Calculated properties

compound  symmetry  system  theory  remark  result  experimental value
Ag$_2$HgSiTe$_4$  Pmn2$_1$  -  MACE-MPA-0 (machine-learned potential)  -  volume 33 Å³/atom  -
In$_4$Te$_3$  Pnnm  T = 300 K  r²SCAN+rVV10  -  frequency below which heat is carried in 100 nm grains (50%) 23 cm-1; frequency below which heat is carried in 100 nm grains (90%) 60 cm-1  -
Mo$_2$RhIr$_5$  Amm2  -  r2SCAN  -  interband ε2 (0.5 eV) 67; interband ε2 (0.75 eV) 63; interband ε2 (1 eV) 47; interband ε2 (1.25 eV) 42; interband ε2 (1.5 eV) 38; interband ε2 (2 eV) 43  -
SrV(BO$_3$)$_2$  P$\bar{1}$  -  r²SCAN+U  -  shear modulus 50.8 GPa; Young's modulus 133 GPa; Poisson ratio 0.31; density 3.83 g/cm³; hydrostatic bulk modulus 109 GPa; universal anisotropy index 3.1  -
Ga$_5$P$_3$Se$_2$S  Pmm2  -  r²SCAN with spin–orbit coupling  -  valence spin splitting 0.00 meV; valence spin splitting coefficient α 0.14 eV Å; conduction spin splitting 0.00 meV; conduction spin splitting coefficient α 0.14 eV Å  -
Pt$_4$GaSi$_3$  Pm  -  r2SCAN  -  states at the Fermi level 0.20 per eV per atom  -
(HfO$_2$)$_{0.81}$(Ta$_2$O$_5$)$_{0.19}$ glass  -  -  r²SCAN+rVV10  a learned potential made the glass  Cahill-Pohl minimum thermal conductivity at 300 K 0.88 W/(m K); Cahill-Pohl minimum thermal conductivity at high temperature 0.97 W/(m K); longitudinal speed of sound 4.56 km/s; transverse speed of sound 2.39 km/s  -
InGaVF6  P312  at 300 K  r²SCAN+U  -  median free path (heat carriers) 2.0 nm; median speed (heat carriers) 1.6 km/s; median lifetime (heat carriers) 1.3 ps  -
CsAmNb$_2$O$_7$  Pmc2$_1$  -  r2SCAN  -  magnetic moment 0.5 μB/atom  -
PtAuF$_6$  P$\bar{1}$  -  r2SCAN  -  shear modulus 12.0 GPa; Young's modulus 32.4 GPa; Poisson ratio 0.35; density 7.52 g/cm³; hydrostatic bulk modulus 35.1 GPa; universal anisotropy index 3.1  -
Na$_2$HPO$_3$·5H$_2$O  Pmn2$_1$  -  r²SCAN and r²SCAN+rVV10  -  refractive indices for light polarised (along a) 1.459; refractive indices for light polarised (along b) 1.473; refractive indices for light polarised (along c) 1.456  refractive index = 1.443 (at 589 nm, 298 K)
Ag$_2$Cr$_2$O$_7$  C2/m  -  r2SCAN  -  shear modulus 15.9 GPa; Young's modulus 43.3 GPa; Poisson ratio 0.36; density 4.53 g/cm³; hydrostatic bulk modulus 50.6 GPa; universal anisotropy index 2.2  Ag2Cr2O7 (P-1): density = 4.77 g/cm³
Heusler LiAg2Sn  Fm-3m  -  PBEsol  -  density 8.07 g/cm³; energy above competing phases -22 meV/atom; states at Fermi level 0.23 per eV per atom  -
Ti$_{20}$Si$_{12}$C  P2/m  -  r2SCAN  -  plasma frequency 2.17 eV; rms Fermi velocity 2.25 ×10⁵ m/s; resistivity times mean free path 24.8 ×10⁻¹⁶ Ω m²; lowest plasma frequency 1.66 eV; highest plasma frequency 2.88 eV; resistivity times mean free path along best axis 15.8 ×10⁻¹⁶ Ω m²  -
CaAg$_2$Al$_2$  I4/mmm  -  r2SCAN  metallic, and in good metals electrons carry most of the heat  bulk over shear modulus 3.28; longitudinal sound speed 4.42 km/s; transverse sound speed 2.06 km/s; mean sound speed 2.32 km/s; Debye temperature 251 K; minimum lattice thermal conductivity 0.63 W/(m K)  -
La$_2$Pt$_6$SnB  R$\bar{3}$m  -  r2SCAN  -  field gradient Vzz (La) 7.06 ×10²¹ V/m²; field gradient's asymmetry (La) 0.00; quadrupole coupling size (La) 35.2 MHz; highest NQR line (La) 7.54 MHz; field gradient Vzz (Sn) -12.1 ×10²¹ V/m²; field gradient's asymmetry (Sn) 0.00  -